First-principles data

Y₂NiAg (space group Amm2)
functional: HSE06
lowest optical phonon at the zone centre (negative if imaginary): 87.48 cm⁻¹

Ag10InSn (space group C2/m), +3% biaxial strain in the (001) plane
functional: PET-OMat-S (machine-learned potential)
lowest optical phonon at the zone centre (negative if imaginary): 34.63 cm⁻¹

ScKF4 (space group P4/mmm)
functional: PBEsol
lowest optical phonon at the zone centre (negative if imaginary): 127.9 cm⁻¹
mean electronic relative permittivity: 2.503
long-wavelength refractive index (mean over directions): 1.582
birefringence (extraordinary less ordinary index): -0.061

CuPtSn₈ (space group C222)
functional: SevenNet-l3i5 (machine-learned potential)
lowest optical phonon at the zone centre (negative if imaginary): 31.55 cm⁻¹

Ti4C3N (space group Pm-3m)
functional: HSE06
lowest optical phonon at the zone centre (negative if imaginary): 305.1 cm⁻¹

NiSnP (space group F-43m)
functional: PBEsol
lowest optical phonon at the zone centre (negative if imaginary): 144.6 cm⁻¹

Li2InBS4 (space group I-4)
functional: PET-OMat-S (machine-learned potential)
lowest optical phonon at the zone centre (negative if imaginary): 107.7 cm⁻¹

Ni₂AuCuIn₂ (space group P-6m2)
functional: PBEsol
lowest optical phonon at the zone centre (negative if imaginary): -55.04 cm⁻¹

TiW2C2 (space group Immm)
functional: HSE06
lowest optical phonon at the zone centre (negative if imaginary): 159.7 cm⁻¹

Cr3Si-type Nb₃Rh, +1% [110] uniaxial strain
functional: r2SCAN
lowest optical phonon at the zone centre (negative if imaginary): 107.1 cm⁻¹

W₃Mo₃Pt₂ (space group P-4m2)
functional: EAM (force field)
lowest optical phonon at the zone centre (negative if imaginary): 63.63 cm⁻¹

tetradymite-type Bi₂Te₂Se (space group R-3m), +1.5% [1-100] uniaxial strain
functional: r2SCAN+D3(BJ)
lowest optical phonon at the zone centre (negative if imaginary): 36.54 cm⁻¹